Ba4CoFeN4 [#11] was studied in DFT-r2SCAN, where its cell volume V equals 1347 Å³, its number of formula units Z equals 6 and its volume per atom equals 22.45 Å³.
Within MS1, TaNb2Si2 [#127] is found to have a volume of the unit cell of 156.6 Å³ and a number of formula units Z of 2.
Within vdW-DF-cx, Ca4Ag3Bi [R-3m] is found to have a cell volume (hexagonal axes) of 617.2 Å³, a number of formula units Z of 3 and a volume per atom of 25.72 Å³.
Within DFT-r2SCAN, CaIn [#139] is found to have a unit cell volume of 451.8 Å³ and a number of formula units Z of 8.
CaH2 [#225] was studied in SevenNet-l3i5 (machine-learned potential), where its unit-cell volume (12 atoms) equals 159.8 Å³.
Within vdW-DF3-opt2, La2Ti2O7 [P21] is found to have a unit cell volume (Z = 4) of 555.7 Å³.
Ni2AlSi2 [#164] was studied in rMS-RPBEl, where its cell volume V equals 63.38 Å³ and its number of formula units Z equals 1.
In2Al2As3Sb [#160] was studied in DFT-HSE06, where its conventional cell volume (hexagonal axes) equals 650.3 Å³ and its number of formula units Z equals 3.